Computed values

| compound | space group | theory | mean atomic volume [Å^3/atom] |
|---|---|---|---|
| HSi3Zr5 | P63/mcm, no. 193 | r2SCAN | 17 |